Computed values

crystal & symmetry & functional & result \\
\hline
Nb$_{8}$Ir & Fmmm & r2SCAN & imaginary part of the interband dielectric function at 3 eV 17; imaginary part of the interband dielectric function at 5 eV 18 \\
Ca$_{3}$LaRh & C2/m & r2SCAN & imaginary part of the interband dielectric function at 0.5 eV 55; imaginary part of the interband dielectric function at 0.75 eV 46; imaginary part of the interband dielectric function at 1 eV 31; imaginary part of the interband dielectric function at 1.25 eV 22; imaginary part of the interband dielectric function at 1.5 eV 14; imaginary part of the interband dielectric function at 2 eV 8.1 \\